First-principles data

[r2SCAN+U+rVV10 shifted to the HSE06 gap] copper iron chloride (Cu2FeCl6) (P-1, no. 2): calculated onset energy in excess of the band gap E_g = 0.00 eV, direct absorption edge (α = 10 μm⁻¹) = 1.33 eV, direct-transition absorption coefficient α(589 nm) = 2.0 per μm, ideal solar cell efficiency η (thickness L = 0.5 μm, direct absorption) = 32.2 %
[r2SCAN+rVV10] platinum selenide (Pt3Se4) (R-3m, no. 166): 5d-projected electron count per Pt site in the occupied bands = 8.6, Pt 5d-band center vs. E_F (occupied states) = -3.70 eV, 4p-projected electron count per Se site in the occupied bands = 4.2, Se 4p-band center vs. E_F (occupied states) = -3.91 eV
[harmonic phonons (r2SCAN+U, with PBEsol+U's Born charges)] TiBO3 (C2/c): lowest optical phonon frequency at Γ from r2SCAN+U (negative if imaginary) = 213 cm-1, ω_max(Γ) (r2SCAN+U, no LO-TO splitting) = 1225 cm-1, minimum phonon frequency over cell-doubling q-points calculated with r2SCAN+U (negative values indicate imaginary modes) = 130 cm-1, frequency of the most unstable phonon mode from r²SCAN+U (negative, or 0 if all modes are stable) = 0 cm-1, ω_max (r2SCAN+U) = 1380 cm-1, r²SCAN+U mean phonon frequency ⟨ω⟩ = 542 cm-1
[r2SCAN+rVV10] C9H9BrO (P21/c, no. 14): electron effective mass along c = 1.2 m_0, conduction-band effective mass along b = 7.3 m_0
[PBEsol] Nb2Te3 (P21/m), (010) surface, 8.9 Å film: surface energy per unit area = 0.9 J m⁻²
[HSE06 with spin–orbit coupling] platinum tin sulfide (PtSnS4) (P2/m, no. 10): intrinsic electrical conductivity in the most conductive direction divided by the relaxation time at 900 K = 0.00024 ×10¹⁸ per Ω m s, undoped σ/τ along the second-best conducting axis at 900 K = 0.00014 ×10¹⁸ per Ω m s, undoped electrical conductivity over relaxation time along the third principal axis at 900 K = 0.00013 ×10¹⁸ per Ω m s
[r2SCAN] Ba3La4O9 (R3): net magnetic moment μ = 0.0 Bohr magnetons per atom
[r2SCAN0] PbMg7Sc16O32 (P-43m): ρ = 3.95 g/cm3, energy above the lowest-energy combination of other phases = 66 meV per atom
[PBEsol] full-Heusler HfNi2Sn (Fm-3m): room-temperature resistivity = 39 μΩ·cm
[r2SCAN] barium neptunium molybdenum oxide (BaNpMoO6) (P312, no. 149): valence-band separation E_v1 − E_v2 within the VBM spin channel = 0.00 eV
[PET-OMat-S (machine-learned potential)] intermetallic ScTiAg4 (P4/mmm, no. 123): atomic volume = 18 Å³ per atom
[HSE06] molybdenum copper cadmium arsenide (MoCuCd6As16) (I222, no. 23): calculated energy band gap = 0.9 eV
[r2SCAN shifted to the HSE06 gap] lithium neptunium zirconium oxide (Li2NpZrO6) (R3, no. 146): n(E ⊥ c) at 589 nm = 2.16, refractive index at 589 nm for light polarized along c = 2.19
[r2SCAN+rVV10 and r2SCAN] NbTlOBr4 (C2, no. 5) (remark: signs depend on the cell's orientation): e14 component of the piezoelectric stress tensor = -0.04 C/m2, e16 component of the piezoelectric stress tensor = 0.04 C/m2, e21 component of the piezoelectric stress tensor = 0.02 C/m2, e22 component of the piezoelectric stress tensor = 1.34 C/m2, e23 component of the piezoelectric stress tensor = 0.05 C/m2, e25 component of the piezoelectric stress tensor = -0.01 C/m2
[PBEsol] calcium bismuth fluoride (Ca2BiF) (P21/c, no. 14): hole eff. mass (directional harmonic avg.) = 0.249 m_0, shear modulus (VRH average) = 22.45 GPa, modulus of elasticity (Hill average) = 57.14 GPa, isotropic Poisson ratio (VRH) = 0.272, polycrystalline longitudinal sound velocity = 3.795 km/s
[r2SCAN] Ho2Au2Sn (P42/mnm), 119Sn Mössbauer spectrum: Sn isomer shift relative to CaSnO3 or SnO2 = 1.95 mm/s, tin quadrupole splitting Δ = -0.30 mm/s, EFG V_zz (Sn) = 3.67 ×10²¹ V/m², η_Q(Sn) = 0.00